Calculated properties

HSE06 gives AgCuSb$_{2}$Se$_{4}$ [P2$_{1}$/m] a theoretical E$_{g}$^dir of 1.27 eV.
r²SCAN gives V$_{4}$Al$_{41}$ [F$\bar{4}$3m] a formation energy of -0.09 eV/atom.
r²SCAN gives VCrCo$_{2}$ [P4/mmm] a principal EFG component V$_{zz}$ at the V site of -0.58 ×10²¹ V/m², an asymmetry parameter of the electric field gradient at V of 0.00, a V quadrupolar coupling constant C$_{Q}$ (absolute value) of 0.730 MHz, a position of the highest-frequency peak in the vanadium NQR spectrum of 0.156 MHz, a principal EFG component V$_{zz}$ at the Cr site of 0.94 ×10²¹ V/m² and an asymmetry parameter of the electric field gradient at Cr of 0.00.
r²SCAN predicts that CaCdSn [P$\bar{6}$2m] has a cell volume per atom of 26.5 Å³/atom.
r2SCAN+rVV10 predicts that C$_{10}$H$_{16}$N$_{2}$O$_{9}$S$_{3}$ [P$\bar{1}$] has a number of 2p electrons per nitrogen atom in filled states of 3.4, an occupied N 2p band center relative to the valence band maximum of -5.29 eV, a number of 3p electrons per sulfur atom in filled states of 1.6 and an occupied S 3p band center relative to the valence band maximum of -6.22 eV.
r2SCAN+rVV10 gives YMoB4 [Pbam] a surface energy weighted by Wulff facet area fractions of 2.867 J m-2, a percentage of total facet area from the dominant form in the equilibrium morphology of 35 %, an equilibrium morphology flatness of 1.03, an elongation of the crystal's equilibrium form of 1.05, an equilibrium morphology sphericity of 0.94 and a nanoparticle formation energy (size 5 nm) of -0.448 eV/atom.
strained cells' stresses (r2SCAN) gives BeZnSi$_{2}$P$_{4}$ [I$\bar{4}$] a longitudinal modulus used as AMSET input of 187 GPa.
r²SCAN predicts that Ta$_{4}$WMn [P4/mmm] has a plasma frequency ω$_{p}$ of 5.91 eV, an RMS Fermi velocity of 5.75 ×10⁵ m/s, a ρ·λ of 8.78 ×10⁻¹⁶ Ω m², a plasma frequency along the direction where it is lowest of 4.35 eV, a ħω_p (max) of 6.55 eV and a resistivity scaling figure of merit ρλ for the best axis of 7.03 ×10⁻¹⁶ Ω m².